| formula | symmetry | theory | result |
|---|---|---|---|
| lithium tantalum iron oxide Li4TaFe3O8 | #3 | PBE+U | cell volume (16 atoms) 158.2 Å³ |
| BaZnOS | #156 | HSE06 hybrid DFT | cell volume 86.15 Å³; number of atoms in the cell 4 |